formula	space group	theory	remark	result
GaGe2Na5	Ibam	r2SCAN	-	unit-cell volume 708.5 Å³; number of formula units Z 4
Mo2N	I41/amd	PBEsol	-	unit-cell volume (Z = 4) 141.4 Å³
As2BK3	C2/c	BEEF-vdW	-	unit-cell volume (24 atoms) 786.2 Å³
In6ScY	P4/mmm	MACE-MPA-0 (machine-learned potential)	-	unit-cell volume 195.0 Å³; number of formula units Z 1; volume per atom 24.38 Å³
HfCO4	P-1	r2SCAN+rVV10	-	unit-cell volume (72 atoms) 936.0 Å³
Cl6FeNaTl2	Fm-3m	r2SCAN+rVV10	-	unit-cell volume (40 atoms) 1003 Å³
Bi2HgPb5	I4/mmm	r2SCAN+rVV10	-	unit-cell volume 481.4 Å³; number of atoms in the cell 16; volume per atom 30.09 Å³
Al3P2Sb	P3m1	PBE	-	unit-cell volume 142.0 Å³; number of atoms in the cell 6
Al6AsS4	Cmcm	PBEsol	-	unit-cell volume 820.9 Å³; number of formula units Z 4
BiIn	P4/nmm	PET-OMAD-S (machine-learned potential)	-	unit-cell volume 116.1 Å³; number of atoms in the cell 4
CdMg2O6Zn3	R3	RPBE	-	unit-cell volume (hexagonal axes) 482.8 Å³; number of atoms in the cell 36
AlGaIn2O4	P-3m1	PBEsol	-	unit-cell volume 97.66 Å³; number of formula units Z 1; volume per atom 12.21 Å³
Ge2PdPtTi2	P-4m2	PET-OMat-S (machine-learned potential)	-	unit-cell volume (Z = 1) 106.6 Å³
rutile GeO2	P42/mnm	SevenNet-0 (machine-learned potential)	-	unit-cell volume (6 atoms) 58.49 Å³
Mn2IBr3	P-3m1	r2SCAN+U+rVV10	-	unit-cell volume 347.2 Å³; number of formula units Z 2
F5K2NaOTi	I4mm	TM	doubtful: the cell isn't fully relaxed	unit-cell volume (Z = 2) 283.7 Å³